Calculated properties

r²SCAN run on ordered Sc0.25In0.25Al0.5N (P2/m) finished: unit cell volume (8 atoms) = 81.09 Å³, volume per atom = 10.14 Å³